First-principles data

film of ScAl3N4(010) [Cm] [wurtzite (11-20)] on InVO4(010) [Cmcm]
functional: r2SCAN+rVV10
interface separation energy: 2.26 J m⁻²
closest atomic contact across the interface: 1.77 Å
interface dipole Δ: -1.94 eV

film of BaGeF6(10-10) [R-3m] on PbTe(100) [Fm-3m]
functional: r2SCAN+rVV10
interface separation energy: 0.219 J m⁻²
closest atomic contact across the interface: 2.95 Å
interface dipole Δ: -0.00696 eV

Fm-3m RbBr(110) on Pnma Sb2Se3(100)
functional: r2SCAN+rVV10
interface separation energy: 0.188 J m⁻²
closest atomic contact across the interface: 3.26 Å
interface dipole Δ: -0.422 eV

CuAu(101) on LaScO3(100) (orthorhombic perovskite structure)
functional: r2SCAN+rVV10
remark: this method failed a lab check: a work of adhesion's change between two substrates
work of interfacial separation per unit area: 1.06 J m⁻²
work of adhesion (lesser of the work of separation and twice the metal surface energy): 1.06 J m⁻²
wetting angle θ: 104 °

film of GaTe(20-1) [C2/m] on RbLuS2(10-14) [R-3m]
functional: r2SCAN+rVV10
interface separation energy: 0.26 J m⁻²
closest atomic contact across the interface: 3.32 Å
interface dipole Δ: 0.10 eV

Na(110) on Mo2C(101) (ζ-Fe2N structure)
functional: r2SCAN+rVV10
work of interfacial separation per unit area: 1.43 J m⁻²
work of adhesion (lesser of the work of separation and twice the metal surface energy): 0.526 J m⁻²
wetting angle θ: 0 °
interfacial distance: 1.90 Å

film of Mo3B2(100) [P4/mbm] on Rh2S3(100) [Pbcn]
functional: r2SCAN+rVV10
remark: this method failed a lab check: work of separation
interface separation energy: 3.48 J m⁻²

film of Sr3V2O8(01-12) [R-3m] on Si3Ge(112) [P-4m2] [diamond structure (110)]
functional: r2SCAN+rVV10
interface separation energy: 1.33 J m⁻²
closest atomic contact across the interface: 1.74 Å
interface dipole Δ: -2.07 eV

film of BiF3(100) [Pnma] on GeTe(111) [Fm-3m]
functional: r2SCAN+rVV10
interface separation energy: 0.461 J m⁻²
closest atomic contact across the interface: 2.32 Å
interface dipole Δ: -0.615 eV

film of TeO2(101) [P4_12_12] on LaOCl(001) [P4/nmm]
functional: r2SCAN+rVV10
interface separation energy: 0.268 J m⁻²
closest atomic contact across the interface: 3.11 Å
interface dipole Δ: -0.210 eV

film of MgB7(010) [Imma] on CuGaSe2(101) [I-42d]
functional: r2SCAN+rVV10
interface separation energy: 1.83 J m⁻²
closest atomic contact across the interface: 2.02 Å
interface dipole Δ: -0.855 eV

film of Ti3Al(10-10) [P6_3/mmc] on GaSb(110) [F-43m]
functional: r2SCAN+rVV10
remark: this method failed a lab check: work of separation
interface separation energy: 2.25 J m⁻²